crystal & space group & theory & result \\
\hline
Cu$_{3}$AsS$_{4}$ & P$\bar{4}$3m & DFT-r2SCAN & cell volume 145.6 Å³; number of formula units Z 1 \\
La$_{3}$Ni$_{4}$Ga$_{2}$ & C2/m & MACE-MPA-0 (machine-learned potential) & cell volume 356.8 Å³; number of atoms in the cell 18 \\
Hg$_{2}$CdZnO$_{4}$ & I$\bar{4}$2m & PBE0 & cell volume 250.7 Å³; number of formula units Z 2 \\
InGaAl2N4 & P3m1 & PET-MAD-S 1.6 (machine-learned potential) & cell volume 95.24 Å³; number of formula units Z 1 \\
ordered GaP$_{0.75}$As$_{0.25}$ & R$\bar{3}$m & DFT-PBEsol & cell volume (hexagonal axes) 408.8 Å³; number of atoms in the cell 24 \\
BaFe$_{2}$PAs & I4mm & MS-PBEl & cell volume 185.9 Å³; number of atoms in the cell 10 \\
TiGa2Al3 & P-4m2 & HISS & cell volume 99.50 Å³; number of atoms in the cell 6 \\
Cs$_{3}$KAu$_{2}$AsP & Pm & DFT-r2SCAN & cell volume 277.1 Å³; number of formula units Z 1; volume per atom 34.64 Å³ \\
Zr$_{3}$VIn$_{2}$C$_{2}$ & P3m1 & vdW-DF3-opt1 & cell volume (Z = 1) 134.4 Å³ \\
Co3PtPdNi & Pmm2 & DFT-PBEsol & cell volume (Z = 1) 72.43 Å³ \\
WReS$_{2}$Se$_{2}$ & Pm & PBE+D3(BJ) & cell volume 223.1 Å³; number of formula units Z 2; volume per atom 18.59 Å³ \\
FeSc$_{2}$Ge$_{2}$ & Immm & DFT-PBEsol & cell volume (10 atoms) 165.2 Å³; volume per atom 16.52 Å³ \\
GdRe$_{4}$GeB & Cmmm & DFT-r2SCAN & cell volume 433.2 Å³; number of formula units Z 4; volume per atom 15.47 Å³ \\
2H-NbS$_{2}$ & P6$_{3}$/mmc & BEEF-vdW & cell volume (Z = 2) 125.1 Å³ \\
Rb3CuC4 & R-3m & DFT-r2SCAN & cell volume (hexagonal axes, Z = 3) 642.2 Å³ \\
Re2Be3Si & P63/mmc & DFT-r2SCAN & cell volume 125.0 Å³; number of formula units Z 2 \\